According to TM, Cs2NaTaTe2Se2 in C2 has a cell volume V of 595.0 Å³, a number of atoms in the cell of 16 and a volume per atom of 37.19 Å³.

According to PBEsol+D3, PbSiCS in R3m has a unit cell volume (hexagonal axes) of 259.6 Å³ and a number of atoms in the cell of 12.

At the AM05 level, HfNb2Si6 in C222 shows a cell volume V (Z = 2) of 264.5 Å³.

According to OFR2, Ba2Pt4AsP in F222 has a cell volume V (32 atoms) of 848.6 Å³.

At the r²SCAN+rVV10 level, ScHBrI in P63mc shows a unit cell volume (Z = 2) of 172.0 Å³.

At the HSE06+D3 level, C10H10O4S2 in P-1 shows a volume of the conventional unit cell of 260.8 Å³, a number of formula units Z of 1 and a volume per atom of 10.03 Å³.

At the N12 level, HfTiNbSn in P4mm shows a unit cell volume of 75.84 Å³ and a number of atoms in the cell of 4.

At the DFT (PBE) level, NiAgPt2 in P4/mmm shows a volume of the conventional unit cell (Z = 1) of 60.00 Å³.

At the r2SCAN meta-GGA level, SrLaZnRuO6 in P21 shows a unit-cell volume (20 atoms) of 247.8 Å³ and a volume per atom of 12.39 Å³.

According to r²SCAN+U, Ti2WO6 in P-1 has a conventional cell volume (18 atoms) of 217.3 Å³ and a volume per atom of 12.07 Å³.

At the B3LYP level, cubic cesium tin(IV) bromide shows a volume of the unit cell (Z = 4) of 1503 Å³.

At the PET-OMat-S (machine-learned potential) level, L12 Fe3Pd in Pm-3m shows a volume of the conventional unit cell of 51.71 Å³ and a number of formula units Z of 1.

According to r2SCAN meta-GGA, La8AgAu2 in C2/m has a unit cell volume of 697.8 Å³, a number of formula units Z of 2 and a volume per atom of 31.72 Å³.

According to rev-vdW-DF2, cesium hexabromopalladate (Cs2PdBr6) in P-3m1 has a volume of the conventional unit cell of 299.1 Å³, a number of atoms in the cell of 9 and a volume per atom of 33.23 Å³.

At the r2SCAN meta-GGA level, SrW2O7 in P-1 shows a conventional cell volume of 560.4 Å³ and a number of formula units Z of 4.

According to r2SCAN meta-GGA, Sr3CdPdO6 in R-3c has a cell volume V (hexagonal axes) of 931.3 Å³ and a number of atoms in the cell of 66.